DFT results

CsAuTe₂Se (C2/c, monoclinic); vdW-DF-cx (remark: doubtful: it includes the strain energy of another functional's geometry); excess enthalpy over a mechanical mixture of C2/c CsAuSe₃ and C2/c CsAuTe₃ 5.63 meV per atom